compound & symmetry & theory & result \\
\hline
tetragonal Pt4Pd2Y2B & I4/mmm & r2SCAN & interband part of Im ε(ω) at a photon energy of 3 eV 15; interband part of Im ε(ω) at a photon energy of 5 eV 9.8 \\
hexagonal Au5Ba & P6/mmm & r2SCAN & interband part of Im ε(ω) at a photon energy of 0.5 eV 64; interband part of Im ε(ω) at a photon energy of 0.75 eV 26; interband part of Im ε(ω) at a photon energy of 1 eV 14; interband part of Im ε(ω) at a photon energy of 1.25 eV 11; interband part of Im ε(ω) at a photon energy of 1.5 eV 9.2; interband part of Im ε(ω) at a photon energy of 2 eV 9.6 \\
orthorhombic CoFeY & Imma & r2SCAN & interband part of Im ε(ω) at a photon energy of 3 eV 14; interband part of Im ε(ω) at a photon energy of 5 eV 6.6 \\
cubic In12CuLa4 & Im-3m & r2SCAN & interband part of Im ε(ω) at a photon energy of 0.5 eV 105; interband part of Im ε(ω) at a photon energy of 0.75 eV 70; interband part of Im ε(ω) at a photon energy of 1 eV 57; interband part of Im ε(ω) at a photon energy of 1.25 eV 44; interband part of Im ε(ω) at a photon energy of 1.5 eV 36; interband part of Im ε(ω) at a photon energy of 2 eV 20 \\
tetragonal Ir4Rh5 & I4/mmm & r2SCAN & interband part of Im ε(ω) at a photon energy of 0.5 eV 173; interband part of Im ε(ω) at a photon energy of 0.75 eV 83; interband part of Im ε(ω) at a photon energy of 1 eV 59; interband part of Im ε(ω) at a photon energy of 1.25 eV 48; interband part of Im ε(ω) at a photon energy of 1.5 eV 47; interband part of Im ε(ω) at a photon energy of 2 eV 37 \\
tetragonal In2ScBa & P4/mmm & r2SCAN & interband part of Im ε(ω) at a photon energy of 0.5 eV 18; interband part of Im ε(ω) at a photon energy of 0.75 eV 13; interband part of Im ε(ω) at a photon energy of 1 eV 16; interband part of Im ε(ω) at a photon energy of 1.25 eV 20; interband part of Im ε(ω) at a photon energy of 1.5 eV 24; interband part of Im ε(ω) at a photon energy of 2 eV 19 \\
orthorhombic Mo8Nb3Ta & Immm & r2SCAN & interband part of Im ε(ω) at a photon energy of 3 eV 23; interband part of Im ε(ω) at a photon energy of 5 eV 20 \\
tetragonal AgPt5 & P4/mmm & r2SCAN & interband part of Im ε(ω) at a photon energy of 3 eV 11; interband part of Im ε(ω) at a photon energy of 5 eV 4.4 \\
tetragonal Zn7PdSr2 & P-4m2 & r2SCAN & interband part of Im ε(ω) at a photon energy of 3 eV 6.0; interband part of Im ε(ω) at a photon energy of 5 eV 4.2 \\
Y2Cu5Ga3 & Ibam & r2SCAN & interband part of Im ε(ω) at a photon energy of 0.5 eV 136; interband part of Im ε(ω) at a photon energy of 0.75 eV 57; interband part of Im ε(ω) at a photon energy of 1 eV 31; interband part of Im ε(ω) at a photon energy of 1.25 eV 21; interband part of Im ε(ω) at a photon energy of 1.5 eV 15; interband part of Im ε(ω) at a photon energy of 2 eV 6.9 \\
Sc2Ir2GaAl3 & Cm & r2SCAN & interband part of Im ε(ω) at a photon energy of 3 eV 13; interband part of Im ε(ω) at a photon energy of 5 eV 7.8 \\
tetragonal Ga8ZnY2 & P4/mmm & r2SCAN & interband part of Im ε(ω) at a photon energy of 3 eV 14; interband part of Im ε(ω) at a photon energy of 5 eV 6.8 \\
Fe5As & Cmmm & r2SCAN & interband part of Im ε(ω) at a photon energy of 3 eV 14; interband part of Im ε(ω) at a photon energy of 5 eV 7.2 \\
Sc2ZrGa4 & I4/mmm & r2SCAN & interband part of Im ε(ω) at a photon energy of 0.5 eV 30; interband part of Im ε(ω) at a photon energy of 0.75 eV 15; interband part of Im ε(ω) at a photon energy of 1 eV 11; interband part of Im ε(ω) at a photon energy of 1.25 eV 12; interband part of Im ε(ω) at a photon energy of 1.5 eV 17; interband part of Im ε(ω) at a photon energy of 2 eV 18 \\
CaMg2Zn9 & R-3m & r2SCAN & interband part of Im ε(ω) at a photon energy of 0.5 eV 109; interband part of Im ε(ω) at a photon energy of 0.75 eV 75; interband part of Im ε(ω) at a photon energy of 1 eV 52; interband part of Im ε(ω) at a photon energy of 1.25 eV 41; interband part of Im ε(ω) at a photon energy of 1.5 eV 36; interband part of Im ε(ω) at a photon energy of 2 eV 39 \\
rhombohedral Bi3Sb & R3m & r2SCAN+rVV10 & interband part of Im ε(ω) at a photon energy of 3 eV 8.5; interband part of Im ε(ω) at a photon energy of 5 eV 3.2 \\